DFT results

Task: estimate the r2SCAN meta-GGA result for the (110) facet of monoclinic CaGa₄O₇ [C2/c, #15] (terminated by O over Ga and O, from the bulk band edges).
Answer: VBM depth below vacuum 6.88 eV

Task: estimate the r²SCAN+rVV10 result for monoclinic VPb₂I₆ [C2/m, #12] (remark: doubtful; without LO-TO splitting).
Answer: highest phonon wavenumber at q = 0 (without LO–TO splitting) 187 cm-1

Task: estimate the r²SCAN+rVV10 shifted to the HSE06 gap result for monoclinic RbCuCl₄ [P2₁/c, #14].
Answer: n_∞ 2.09, electronic part of the relative permittivity (ε_el) 4.36, RI at 589 nm 2.92, birefringence Δn at long wavelengths 0.251, birefringence Δn at 589 nm 1.046 and energy at which direct absorption first reaches 1 per micrometre 2.02 eV

Task: estimate the r2SCAN meta-GGA result for rhombohedral Li₇SbO₆ [R3, #146] (evaluated at temperature T = 300 K).
Answer: lattice component of thermal conductivity (κ_l) 4.9 W m⁻¹ K⁻¹, lattice thermal conductivity κ_l in the absence of isotopic disorder 5.0 W m⁻¹ K⁻¹, κ_L at 100 nm grain size 3.7 W m⁻¹ K⁻¹, lattice component of thermal diffusivity 1.5 mm²/s, isochoric heat capacity Cv 3.22 MJ/(m³ K) and mode-heat-capacity-weighted average anharmonic linewidth as a percentage of frequency 3.6

Task: estimate the r²SCAN shifted to the HSE06 gap result for tetragonal SrY₂F₈ [P4/mmm, #123].
Answer: n_∞ 1.47, electronic part of the relative permittivity (ε_el) 2.15, RI at 589 nm 1.47, birefringence Δn at long wavelengths 0.002, birefringence Δn at 589 nm 0.002 and Abbe number V_d 98

Task: estimate the DFT (PBEsol) result for rhombohedral Sc₃Al₂AgSe₈ [R3m, #160].
Answer: G_VRH 21.02 GPa, aggregate Young's modulus Y (VRH) 57.15 GPa, maximum zone-centre vibrational frequency of the computational cell 332.6 cm-1, enthalpy of mixing ΔH_mix from the F-43m end members Sc₅AgSe₈ and Al₅AgSe₈ -0.139 meV atom⁻¹, Poisson's ratio (Voigt–Reuss–Hill average) 0.360 and longitudinal sound speed in the polycrystalline material 4.501 km/s

Task: estimate the HSE06 hybrid DFT result for the (100) surface of Ag5Al6 [C2/m] (9.3 Å film) (remark: doubtful: it includes the strain energy of another functional's geometry).
Answer: surface energy per unit area 0.82 J/m2

Task: estimate the PBEsol+DMFT result for tetragonal Nb₂Co [I4/mmm, #139].
Answer: maximum long-time d-shell magnetic moment in the paramagnetic phase 0.502 μB, largest equal-time local magnetic moment of any d shell 1.751 μB and quasiparticle mass enhancement 1.694